According to derived from the RPA on a second structure type (on r²SCAN's orbitals), nickel rhodium arsenide (NiRhAs) in P4/nmm, #129 has an abs(E_RPA − E_RPA(half-Heusler)) of 122 meV per atom.